First-principles data

La3AgSnS7 (P63) by perturbation theory (r2SCAN) => electronic contribution to the dielectric constant as entered in AMSET 6.9
Ni3(PO4)(P2O7) (P21/c) by r2SCAN+U => calculated minimum direct band gap 0.33 eV
NaTlThCl6 (P-31c) by r2SCAN+rVV10 => density of states effective mass for electrons 26 m0, conduction band effective density of states N_c at 300 K 3.3e+21 per cm³, CB1–CB2 separation 0.00 eV, effective hole mass 1.0 m0, valence band DOS mass 0.96 m0, 300 K effective density of valence-band states N_V 2.4e+19 per cm³
LaPd2AlSn (P4/nmm) by r2SCAN meta-GGA => electric field gradient V_zz at La 3.92 ×10²¹ V/m², La quadrupolar asymmetry parameter η_Q 0.00, La quadrupolar coupling constant C_Q (absolute value) 19.5 MHz, highest-frequency La NQR line 4.19 MHz, electric field gradient V_zz at Al -1.23 ×10²¹ V/m², Al quadrupolar asymmetry parameter η_Q 0.00
defect-spinel Al2S3, (110) face, terminated by half a layer of Al3S6 over Al, from the bulk band edges by HSE06 hybrid DFT => valence band maximum below the vacuum level 6.89 eV
MgCuAs (P63/mmc) by PET-OMAD-S (machine-learned potential) (remark: without LO-TO splitting) => highest optical phonon frequency at Γ 266 cm-1
HfTiZn (P4/nmm) by r2SCAN meta-GGA => unscreened Drude ħω_p 3.78 eV, minimum Drude plasma frequency over polarization directions 2.79 eV, lowest-energy plasmon 16.02 eV, opaque-surface solar absorptance α_sol 46 %, T_vis of a 10 nm film 20 %, spectral width of the hyperbolic regime 0.00 eV
Dion–Jacobson perovskite RbSr2Nb3O10, holes by r2SCAN + spin-orbit coupling => S at carrier concentration 1e+18 cm⁻³ and T = 900 K 834 μV/K, S at carrier concentration 1e+19 cm⁻³ and T = 900 K 636 μV/K, S at carrier concentration 1e+20 cm⁻³ and T = 900 K 437 μV/K, S at carrier concentration 1e+21 cm⁻³ and T = 900 K 237 μV/K
FrCuThS3 (Cmcm) by r2SCAN+rVV10 => barycentre of the filled part of the S 3p band referenced to the valence band edge E_v -2.41 eV
ML phosphorene/Cd(0001) interface by r2SCAN+rVV10 with HSE06 band edges (remark: this method failed a lab check: a barrier's change between two contacts, against spectra) => Schottky barrier Φ_n 0.312 eV, Schottky barrier Φ_p 1.21 eV
Cs2CaCe2Se6 (C2/m) by HSE06 hybrid DFT => calculated band-gap energy 2.06 eV
Ba3Ca2Au4Zn2 (P-3m1) by r2SCAN meta-GGA => ratio of absorption cross-section to particle volume for a small sphere suspended in water at wavelengths of 400 to 700 nm 45 μm²/μm³, ratio of absorption cross-section to particle volume for a small sphere suspended in water at wavelengths of 700 to 1350 nm 5.1 μm²/μm³
LiAu3 (Pm-3m) by r2SCAN meta-GGA => electric field gradient V_zz at Li 0.00 ×10²¹ V/m²
LaY2Ag4Sn4 (Immm) by r2SCAN meta-GGA => unscreened Drude ħω_p 2.85 eV, minimum Drude plasma frequency over polarization directions 2.20 eV, lowest-energy plasmon 12.40 eV, opaque-surface solar absorptance α_sol 50 %, T_vis of a 10 nm film 23 %, spectral width of the hyperbolic regime 0.00 eV
amorphous Al-Si-O (cation ratio Al:Si = 68:32) by r2SCAN+rVV10 (remark: a learned potential made the glass) => electronic contribution to the dielectric constant 2.61, ε(0) 6.84
AgAl3As2Te2 (P-4m2), (001) face, terminated by half a layer of Ag over Te by r2SCAN+rVV10 => average surface stress (f_xx + f_yy)/2 (positive in tension) -0.8 N/m